First-principles data

skippenite (Bi<sub>2</sub>Se<sub>2</sub>Te) [R-3m, No. 166], electron self-trapping by r2SCAN+rVV10 (remark: no self-trapped carrier was found) → self-trapping energy 0.00 eV
monoclinic InO<sub>4</sub>Sb [P2<sub>1</sub>/c, No. 14], self-trapped hole (STH) by r²SCAN → self-trapping energy 0.34 eV, energy level above the valence band maximum 1.34 eV, lattice distortion energy 1.00 eV, hopping activation energy E<sub>a</sub> 0.16 eV
monoclinic P<sub>6</sub>Sb<sub>4</sub>Se<sub>18</sub> [P2<sub>1</sub>/c, No. 14], electron self-trapping by r2SCAN+rVV10 → self-trapping energy 0.09 eV, level depth from the CBM (E<sub>CBM</sub> − E) 0.42 eV, lattice distortion energy 0.33 eV
trigonal ordered MgTe<sub>0.5</sub>Se<sub>0.5</sub> [P3m1, No. 156], self-trapped hole (STH) by r2SCAN+rVV10 (remark: no self-trapped carrier was found) → self-trapping energy 0.00 eV
Ba2GaGeN [P21/m], self-trapped hole by r2SCAN+rVV10 (remark: no self-trapped carrier was found) → self-trapping energy 0.00 eV
triclinic C<sub>11</sub>H<sub>10</sub>Cu<sub>2</sub>I<sub>2</sub>N<sub>2</sub>S [P-1, No. 2], self-trapped hole (STH) by r2SCAN+rVV10 → self-trapping energy 0.12 eV, energy level above the valence band maximum 0.29 eV, lattice distortion energy 0.17 eV
scheelite-type O<sub>4</sub>ScV, electron self-trapping by r²SCAN → self-trapping energy 0.53 eV, level depth from the CBM (E<sub>CBM</sub> − E) 1.22 eV, lattice distortion energy 0.69 eV, hopping activation energy E<sub>a</sub> 0.21 eV
tetragonal BMg<sub>3</sub>N<sub>3</sub> [P4/mmm, No. 123], electron self-trapping by r²SCAN (remark: no self-trapped carrier was found) → self-trapping energy 0.00 eV
orthorhombic ordered CdTe<sub>0.75</sub>S<sub>0.25</sub> [Pmn2<sub>1</sub>, No. 31], electron self-trapping by r2SCAN+rVV10 (remark: no self-trapped carrier was found) → self-trapping energy 0.00 eV
trigonal As<sub>4</sub>Ca<sub>3</sub>Cu<sub>2</sub>Zn<sub>2</sub> [P-3m1, No. 164], self-trapped hole (STH) by r²SCAN (remark: no self-trapped carrier was found) → self-trapping energy 0.00 eV